Formula, Space group, Functional, Result
LiS4Cl, C2, r²SCAN+rVV10, unit cell volume (Z = 4) 637.9 Å³
AsSF, P21, DFT-LDA, unit cell volume 98.61 Å³; number of atoms in the cell 6; volume per atom 16.43 Å³